{"compound": "C6H12O6", "space_group": "P21", "method": "HSE06", "computed least direct gap [eV]": 7.47, "computed band gap with spin-orbit coupling [eV]": 7.33}
{"compound": "thenardite-type cadmium orthosilicate", "method": "AM05", "computed least direct gap [eV]": 1.76}
{"compound": "orthorhombic K2CuNbS4", "space_group": "Fddd", "method": "r2SCAN", "computed least direct gap [eV]": 2.41}
{"compound": "rhombohedral Rb4PtO2", "space_group": "R-3m", "method": "r²SCAN+rVV10", "computed least direct gap [eV]": 1.31, "computed band gap with spin-orbit coupling [eV]": 1.09}
{"compound": "cubic Li2MgMn3O8", "space_group": "P4332", "method": "HSE06", "computed least direct gap [eV]": 3.95}
{"compound": "tetragonal bismuth oxide bromide", "space_group": "P4/nmm", "method": "LAK", "computed least direct gap [eV]": 2.90, "experimental value": "smallest direct gap = 3.0 eV (293 K, optical absorption)"}
{"compound": "tetragonal K2NaHTe", "space_group": "P4/mmm", "method": "HSE06", "computed least direct gap [eV]": 3.24, "computed band gap with spin-orbit coupling [eV]": 2.30, "computed least direct gap with spin-orbit coupling [eV]": 3.09}
{"compound": "monoclinic Li2CuPtO4", "space_group": "P2/m", "method": "r2SCAN", "computed least direct gap [eV]": 1.39, "computed band gap with spin-orbit coupling [eV]": 1.31}
{"compound": "hexagonal LuAl3C3", "space_group": "P63/mmc", "method": "r²SCANh", "computed least direct gap [eV]": 2.03, "computed band gap with spin-orbit coupling [eV]": 0.76, "density [g/cm³]": 5.74, "energy above competing phases [meV/atom]": -87}
{"compound": "Rb3K2AuSb2", "space_group": "R-3m", "method": "HSE06", "computed least direct gap [eV]": 1.85, "computed band gap with spin-orbit coupling [eV]": 1.39, "computed least direct gap with spin-orbit coupling [eV]": 1.69}
{"compound": "tetragonal Cs2HgPdCl6", "space_group": "I4/mmm", "method": "HSE06", "computed least direct gap [eV]": 2.41, "computed band gap with spin-orbit coupling [eV]": 2.16, "computed least direct gap with spin-orbit coupling [eV]": 2.41}
{"compound": "monoclinic Tl2CuPaSe4", "space_group": "P2/m", "method": "HSE06", "computed least direct gap [eV]": 0.85, "computed band gap with spin-orbit coupling [eV]": 0.69, "computed least direct gap with spin-orbit coupling [eV]": 0.69}
{"compound": "rhombohedral CdInPS", "space_group": "R3m", "method": "HSE06", "computed least direct gap [eV]": 1.58, "computed band gap with spin-orbit coupling [eV]": 1.54}
{"compound": "tetragonal Tl4VSe4", "space_group": "I-42m", "method": "HSE06", "computed least direct gap [eV]": 1.11}
{"compound": "triclinic C10H9ClN4OS", "space_group": "P-1", "method": "HSE06", "computed least direct gap [eV]": 3.76, "computed band gap with spin-orbit coupling [eV]": 3.74}
{"compound": "monoclinic Li4Y3VO8", "space_group": "C2", "method": "HSE06", "computed least direct gap [eV]": 3.30}